{"compound": "AuPbAsO4", "space_group": "P-1", "method": "DFT (r2SCAN)", "volume of the conventional unit cell [Å³]": 228.5, "number of formula units Z": 2}